Calculated properties

When glassy Zr0.47Al0.31Hf0.11Y0.11O0.804N0.658 is calculated with r2SCAN+rVV10 (remark: a learned potential made the glass), the Cahill-Pohl minimum thermal conductivity at 300 K is 1.1 W/(m K), the Cahill-Pohl minimum thermal conductivity at high temperature is 1.3 W/(m K), the longitudinal speed of sound is 6.31 km/s and the transverse speed of sound is 3.36 km/s.
When glassy Si84N8H8 (at.%, density 2.337 g/cm³) is calculated with r2SCAN+rVV10 (remark: a learned potential made the glass), the Cahill-Pohl minimum thermal conductivity at 300 K is 1.1 W/(m K), the Cahill-Pohl minimum thermal conductivity at high temperature is 1.4 W/(m K), the longitudinal speed of sound is 7.74 km/s and the transverse speed of sound is 4.49 km/s.
When glassy (ZrO2)0.613(Bi2O3)0.227(TiO2)0.16 is calculated with r2SCAN+rVV10 (remark: a learned potential made the glass), the Cahill-Pohl minimum thermal conductivity at 300 K is 0.77 W/(m K), the Cahill-Pohl minimum thermal conductivity at high temperature is 0.83 W/(m K), the longitudinal speed of sound is 4.24 km/s and the transverse speed of sound is 2.27 km/s.
When glassy Ge25Si8Se33S34 is calculated with r2SCAN+rVV10 (remark: a learned potential made the glass; its conductivities tend to be high), the Cahill-Pohl minimum thermal conductivity at 300 K is 0.29 W/(m K), the Cahill-Pohl minimum thermal conductivity at high temperature is 0.30 W/(m K), the longitudinal speed of sound is 2.45 km/s and the transverse speed of sound is 1.35 km/s.
We ran r2SCAN+rVV10 on amorphous Si88N12 at 2.424 g/cm³ (remark: a learned potential made the glass) and found that its Cahill-Pohl minimum thermal conductivity at 300 K is 1.1 W/(m K), its Cahill-Pohl minimum thermal conductivity at high temperature is 1.4 W/(m K), its longitudinal speed of sound is 8.02 km/s and its transverse speed of sound is 4.59 km/s.
When glassy (Ta2O5)0.88(Sc2O3)0.12 is calculated with r2SCAN+rVV10 (remark: a learned potential made the glass), the Cahill-Pohl minimum thermal conductivity at 300 K is 0.77 W/(m K), the Cahill-Pohl minimum thermal conductivity at high temperature is 0.82 W/(m K), the longitudinal speed of sound is 4.03 km/s and the transverse speed of sound is 2.21 km/s.
We ran r2SCAN+rVV10 on a-Hf$_{29.7}$Al$_{5.8}$Zr$_{3.1}$O$_{35.6}$N$_{25.8}$ (remark: a learned potential made the glass) and found that its Cahill-Pohl minimum thermal conductivity at 300 K is 0.96 W/(m K), its Cahill-Pohl minimum thermal conductivity at high temperature is 1.1 W/(m K), its longitudinal speed of sound is 5.13 km/s and its transverse speed of sound is 2.62 km/s.
When glassy (SiO2)0.71(P2O5)0.148(Al2O3)0.142 is calculated with r2SCAN+rVV10 (remark: a learned potential made the glass), the Cahill-Pohl minimum thermal conductivity at 300 K is 1.0 W/(m K), the Cahill-Pohl minimum thermal conductivity at high temperature is 1.1 W/(m K), the longitudinal speed of sound is 5.47 km/s and the transverse speed of sound is 3.34 km/s.
We ran r2SCAN+rVV10 on glassy Te50Se50 (at.%) (remark: a learned potential made the glass; its conductivities tend to be high) and found that its Cahill-Pohl minimum thermal conductivity at 300 K is 0.23 W/(m K), its Cahill-Pohl minimum thermal conductivity at high temperature is 0.23 W/(m K), its longitudinal speed of sound is 2.08 km/s and its transverse speed of sound is 1.10 km/s.
We ran r2SCAN+rVV10 on glassy (In2O3)0.429(SnO2)0.571 (remark: a learned potential made the glass) and found that its Cahill-Pohl minimum thermal conductivity at 300 K is 0.93 W/(m K), its Cahill-Pohl minimum thermal conductivity at high temperature is 1.0 W/(m K), its longitudinal speed of sound is 5.14 km/s and its transverse speed of sound is 2.59 km/s.
We ran r2SCAN+rVV10 on amorphous Sb60As8S32 (remark: a learned potential made the glass; its conductivities tend to be high) and found that its Cahill-Pohl minimum thermal conductivity at 300 K is 0.31 W/(m K), its Cahill-Pohl minimum thermal conductivity at high temperature is 0.32 W/(m K), its longitudinal speed of sound is 2.58 km/s and its transverse speed of sound is 1.41 km/s.
When glassy (HfO2)0.691(SiO2)0.278(Al2O3)0.031 is calculated with r2SCAN+rVV10 (remark: a learned potential made the glass), the Cahill-Pohl minimum thermal conductivity at 300 K is 0.93 W/(m K), the Cahill-Pohl minimum thermal conductivity at high temperature is 1.0 W/(m K), the longitudinal speed of sound is 4.89 km/s and the transverse speed of sound is 2.54 km/s.
We ran r2SCAN+rVV10 on glassy Ge28As41Se31 (remark: a learned potential made the glass; its conductivities tend to be high) and found that its Cahill-Pohl minimum thermal conductivity at 300 K is 0.36 W/(m K), its Cahill-Pohl minimum thermal conductivity at high temperature is 0.36 W/(m K), its longitudinal speed of sound is 2.77 km/s and its transverse speed of sound is 1.54 km/s.
We ran r2SCAN+rVV10 on amorphous C75H15Si10 at 2.399 g/cm³ (remark: a learned potential made the glass) and found that its Cahill-Pohl minimum thermal conductivity at 300 K is 1.8 W/(m K), its Cahill-Pohl minimum thermal conductivity at high temperature is 3.3 W/(m K), its longitudinal speed of sound is 11.1 km/s and its transverse speed of sound is 6.47 km/s.
When glassy In10Ge8As50Se32 is calculated with r2SCAN+rVV10 (remark: a learned potential made the glass; its conductivities tend to be high), the Cahill-Pohl minimum thermal conductivity at 300 K is 0.35 W/(m K), the Cahill-Pohl minimum thermal conductivity at high temperature is 0.36 W/(m K), the longitudinal speed of sound is 2.76 km/s and the transverse speed of sound is 1.51 km/s.
We ran r2SCAN+rVV10 on amorphous Ge15In13Se72 (remark: a learned potential made the glass; its conductivities tend to be high) and found that its Cahill-Pohl minimum thermal conductivity at 300 K is 0.27 W/(m K), its Cahill-Pohl minimum thermal conductivity at high temperature is 0.28 W/(m K), its longitudinal speed of sound is 2.30 km/s and its transverse speed of sound is 1.23 km/s.